Task: estimate the DFT-PBEsol result for Al6N2PAs3 in No. 156.
Answer: E_form -0.45 eV/atom

Q: What does r2SCAN+rVV10 give for Zr3Te4S2 in No. 156?
A: The E_form is -1.29 eV/atom.